{"compound": "rhombohedral Ag(BF4)3", "space_group": "R3c, No. 161", "method": "HSE06", "theoretical band gap [eV]": 1.7}
{"compound": "orthorhombic Cd2ZnSe2S", "space_group": "Imm2, No. 44", "method": "HSE06", "theoretical band gap [eV]": 1.7}
{"compound": "Rb2BO2(OH)", "space_group": "Pnma", "method": "r²SCAN", "theoretical band gap [eV]": 3.8}
{"compound": "hexagonal barium hexagallate", "space_group": "P63mc, No. 186", "method": "HSE06", "theoretical band gap [eV]": 4.1}
{"compound": "Rb2NpPuS4", "space_group": "P2/m", "method": "HSE06", "theoretical band gap [eV]": 1.4}
{"compound": "orthorhombic Ti2Rh2Co3Ni intermetallic", "space_group": "Fmmm, No. 69", "system": "[001] axis strained by +2.4%, remaining dimensions unchanged", "method": "WC", "theoretical band gap [eV]": 0.0}
{"compound": "trigonal AlSi8S", "space_group": "P-3m1, No. 164", "method": "HSE06+D3", "theoretical band gap [eV]": 1.1}
{"compound": "orthorhombic NiIrPt2 intermetallic", "space_group": "Cmmm, No. 65", "method": "r²SCAN", "theoretical band gap [eV]": 0.0}
{"compound": "Al28Ta3O45", "space_group": "P321", "method": "r²SCAN", "theoretical band gap [eV]": 0.0}
{"compound": "orthorhombic CaZnGe (calcium zinc germanide)", "space_group": "Pnma, No. 62", "method": "r²SCAN", "theoretical band gap [eV]": 0.0}
{"compound": "PbMn2F6", "space_group": "P-31m", "method": "HSE06", "theoretical band gap [eV]": 4.6}
{"compound": "monoclinic HgCd2S3 (mercury cadmium sulfide)", "space_group": "Cc, No. 9", "method": "DD-r²SCANH with spin-orbit coupling", "theoretical band gap [eV]": 1.8}